compound; symmetry; functional; result
La5Ga intermetallic; C2/m; r2SCAN; "unit cell volume (12 atoms) 414.0 Å³; volume per atom 34.50 Å³"
magnesium mercury oxide Mg4HgO5; C2/m; r²SCAN+rVV10; "volume of the unit cell 211.4 Å³; number of formula units Z 2"
rhombohedral S; -; rev-vdW-DF2; conventional cell volume (hexagonal axes, 18 atoms) 407.5 Å³
MgSiO3; C2/m; SevenNet-0 (machine-learned potential); "conventional cell volume 207.4 Å³; number of formula units Z 4"